First-principles data

Q: What does DFT (r2SCAN) give for LiAg3Ta4O12 (R3, #146)?
A: The calculated energy gap is 2.59 eV.

Q: What does r2SCAN+rVV10 give for AgAuBr3 (P-1, #2)?
A: The worst-axis resistivity scaling figure of merit ρ_0 × λ is 768 ×10⁻¹⁶ Ω m².

Q: What does DFT-PBEsol give for La6UO12 (R-3, #148) (+1.5% (0001) biaxial strain)?
A: The lowest zone-centre optic mode frequency (negative when imaginary) is 85.17 cm-1, the mean high-frequency relative permittivity is 4.679, the direction-averaged n(0) is 2.163 and the optical birefringence (extraordinary minus ordinary) is -0.048.

Task: estimate the DFT-PBEsol result for Mg6ZrTe8 (Fm-3m) (remark: without LO-TO splitting).
Answer: highest-frequency Γ mode without LO–TO splitting 273 cm-1

Task: estimate the r2SCAN+U result for NdVO3 (P-1, #2).
Answer: average on-site force constant of Nd 199 N/m, average on-site force constant of V 326 N/m and average on-site force constant of O 182 N/m

Task: estimate the r2SCAN + spin-orbit coupling result for TaIrSi (Pnma, #62) (remark: The undoped crystal's own electrons and holes change the coefficient by 10 μV/K or more up to 10²¹ per cm³ at 300 K, up to 10²¹ at 600 K and up to 10²¹ at 900 K, and the second set's often at heavier doping and lower temperature too. Those values, of which some even have their sign reversed, hang on the overlap, and on giving electrons and holes the same relaxation time. HSE06 gives these bands no gap).
Answer: undoped electrical conductivity over relaxation time along the c axis at room temperature 39 ×10¹⁸ per Ω m s, undoped electrical conductivity over relaxation time along the c axis at 600 K 39 ×10¹⁸ per Ω m s and undoped electrical conductivity over relaxation time along the c axis at 900 K 40 ×10¹⁸ per Ω m s

Task: estimate the r2SCAN+U result for SrCuNi2F8 (Cmmm, #65).
Answer: mean atomic volume 13.1 A^3/atom

Q: What does r2SCAN+rVV10 give for RbCrP2Se2S5 (C2, #5)?
A: The DOS effective mass m_d* of the conduction band is 6.9 mₑ, the effective density of states in the conduction band at room temperature is 4.6e+20 cm⁻³, the energy separation to the next conduction band of the same spin is 0.00 eV, the effective hole mass is 1.8 mₑ, the DOS effective mass m*_DOS (holes) is 4.8 mₑ and the N_v at room temperature is 2.6e+20 cm⁻³.